| Crystal | Symmetry | System | Method | Result |
|---|---|---|---|---|
| TaB | Cmcm | +1% biaxial strain in the (001) plane | DFT-LDA | average DOS within approximately ±0.2 eV of the Fermi level 0.218 states/eV per atom; mean carrier speed at the Fermi energy 6.547 10⁵ m/s |
| LaPtAu4 | R3m | - | r2SCAN meta-GGA | mean Bader effective charge QB of La 1.75 e; mean Bader effective charge QB of Pt -0.49 e; mean Bader effective charge QB of Au -0.32 e |
| Ni2PdSb6 | P-31m | - | r2SCAN meta-GGA | energy of the highest-frequency phonon mode 31 meV |
| Cd2Ge2AsP2Sb | C2 | - | HSE06 hybrid DFT | computed minimum direct band gap 0.835 eV |